DFT results

Q: What does DFT (LDA) give for CoSn$_{4}$ [Ccce, No. 68] (on the lattice of AuSn4)?
A: The DOS near E$_{F}$ (about ±0.2 eV) is 0.596 states/eV per atom.

Task: estimate the WC result for a (010)-oriented slab of Pt$_{2}$Si$_{3}$Ta (about 9 Å thick (on the ordered crystal's own axes)).
Answer: DOS near E$_{F}$ (about ±0.2 eV) 0.420 states/eV per atom

Q: What does hybrid DFT (HSE06) give for AlTi$_{3}$Zr$_{2}$ [R$\bar{3}$m, No. 166]?
A: The DOS near E$_{F}$ (about ±0.2 eV) is 1.203 states/eV per atom.

Task: estimate the DFT-PBEsol result for AlV$_{4}$ [Fmmm, No. 69] (on the lattice of Nb4Al).
Answer: DOS near E$_{F}$ (about ±0.2 eV) 1.649 states/eV per atom

Q: What does BEEF-vdW give for the (110) surface of Hf3ZrRh2 [P4/mmm] (9.2 Å film)?
A: The DOS near E$_{F}$ (about ±0.2 eV) is 0.814 states/eV per atom.

Q: What does LAK give for Hf$_{3}$Mo$_{4}$ [I4/mmm, No. 139]?
A: The DOS near E$_{F}$ (about ±0.2 eV) is 1.260 states/eV per atom.

Q: What does hybrid DFT (HSE06) give for AuMg$_{2}$Sc [P4mm, No. 99]?
A: The DOS near E$_{F}$ (about ±0.2 eV) is 0.347 states/eV per atom.

Q: What does DFT (r2SCAN) give for AgAl$_{2}$B$_{6}$ [P6/mmm, No. 191]?
A: The DOS near E$_{F}$ (about ±0.2 eV) is 0.172 states/eV per atom.

Q: What does hybrid DFT (HSE06) give for the (10-10) surface of Sc3Ir2In3 [P-62m] (6.4 Å film)?
A: The DOS near E$_{F}$ (about ±0.2 eV) is 0.572 states/eV per atom.

Task: estimate the PBEsol+SOC result for CoSi$_{6}$Sr [P4/mmm, No. 123] (on the lattice of SrCoAl6) (remark: doubtful: a control may not isolate what it is meant to, or may not be quite as described).
Answer: DOS near E$_{F}$ (about ±0.2 eV) 0.331 states/eV per atom

Task: estimate the DFT-PBEsol result for In$_{3}$IrRhTi$_{3}$ [P$\bar{6}$, No. 174] (remark: doubtful: the average over energy may be far from the value at the Fermi level itself, and can even change the other way).
Answer: DOS near E$_{F}$ (about ±0.2 eV) 0.510 states/eV per atom

Task: estimate the DFT-PBEsol result for Ta5Mo [Cmmm].
Answer: DOS near E$_{F}$ (about ±0.2 eV) 1.112 states/eV per atom, G$_{VRH}$ 64.41 GPa, modulus of elasticity (Hill average) 175.9 GPa, Poisson's ratio from the Hill-averaged bulk and shear moduli 0.365, longitudinal wave velocity of the polycrystalline aggregate 4.342 km s⁻¹ and transverse acoustic velocity v$_{T}$ in polycrystalline form 2.001 km s⁻¹

Q: What does DFT (r2SCAN) give for a (110)-oriented La$_{2}$RhSn$_{4}$ surface [Amm2, No. 38] (8.1 Å film)?
A: The DOS near E$_{F}$ (about ±0.2 eV) is 0.635 states/eV per atom.

Q: What does DFT (r2SCAN) give for a (110)-oriented AgSr$_{2}$ surface [C2/m, No. 12] (12.0 Å film)?
A: The DOS near E$_{F}$ (about ±0.2 eV) is 0.777 states/eV per atom.

Task: estimate the DFT (r2SCAN) result for ZrFe5O3 [P31m].
Answer: DOS near E$_{F}$ (about ±0.2 eV) 0.532 states/eV per atom, spin polarization near E$_{F}$ -67.76 % and maximum spin magnetic moment on a single atom 3.187 Bohr magnetons

Q: What does DFT (r2SCAN) give for WTi2SiC4 [P3m1]?
A: The DOS near E$_{F}$ (about ±0.2 eV) is 0.305 states/eV per atom.